ErBO3 (P-1) by r²SCAN+rVV10 => volume of the unit cell 586.2 Å³, number of formula units Z 12, volume per atom 9.770 Å³
rhombohedral TiSiC2 (No. 160) by GGA-PBE => volume of the unit cell (hexagonal axes) 142.1 Å³, number of atoms in the cell 12, volume per atom 11.84 Å³
orthorhombic Tl2PdF3Br (No. 38) by WC => volume of the unit cell 305.9 Å³, number of formula units Z 2
MgCd3(CO3)4 (R-3) by r²SCAN => volume of the unit cell (hexagonal axes) 653.4 Å³, number of atoms in the cell 60